First-principles data

## CaMgCuS3 (P-62m)
DFT-PBE results
volume of the conventional unit cell (12 atoms): 253.2 Å³
volume per atom: 21.10 Å³

## CsNa2SbSe4 (I-42m)
PET-OMat-S (machine-learned potential) results
volume of the conventional unit cell (Z = 2): 564.1 Å³

## Pd2Cu3Hg4In (P4/mmm)
DFT-PBEsol results
volume of the conventional unit cell (10 atoms): 162.7 Å³

## Li4MgS3 (P-43m)
r2SCAN+rVV10 results
volume of the conventional unit cell: 150.9 Å³
number of formula units Z: 1
volume per atom: 18.86 Å³

## Sr4CaO5 (I4/m)
r2SCAN0 results
volume of the conventional unit cell: 326.0 Å³
number of formula units Z: 2

## ordered Ca0.8Ba0.2Te (I4/mmm)
PET-OMAD-S (machine-learned potential) results
volume of the conventional unit cell: 673.5 Å³
number of atoms in the cell: 20

## B2 MgAg (Pm-3m)
DFT (LDA) results
volume of the conventional unit cell: 33.77 Å³
number of atoms in the cell: 2
volume per atom: 16.89 Å³

## Zn3TeSe2 (Cc)
HSE06+D3 results
volume of the conventional unit cell (Z = 4): 572.9 Å³

## RuRh (P-6m2)
LDA+SOC results
volume of the conventional unit cell (2 atoms): 26.32 Å³
volume per atom: 13.16 Å³

## Ba3Si2B6O16 (P-1)
DFT-r2SCAN results
volume of the conventional unit cell: 312.7 Å³
number of formula units Z: 1

## Hf3Fe2Ga6 (Pmmn)
DFT-r2SCAN results
volume of the conventional unit cell (Z = 2): 351.6 Å³
volume per atom: 15.98 Å³

## LiGaS2 (Pna21)
DFT-PBE results
volume of the conventional unit cell: 329.0 Å³
number of formula units Z: 4
volume per atom: 20.56 Å³

## Na2TaNbO6 (R3)
DFT-PBEsol results
volume of the conventional unit cell (hexagonal axes): 356.7 Å³
number of formula units Z: 3
volume per atom: 11.89 Å³

## rutile MgF2 (P4_2/mnm)
SCAN results
volume of the conventional unit cell: 63.96 Å³
number of atoms in the cell: 6

## ScZr3Co8 (R3m)
DFT-r2SCAN results
volume of the conventional unit cell (hexagonal axes, 36 atoms): 476.6 Å³

## CaFe3Co2 (P6/mmm)
DFT-r2SCAN results
volume of the conventional unit cell: 88.62 Å³
number of formula units Z: 1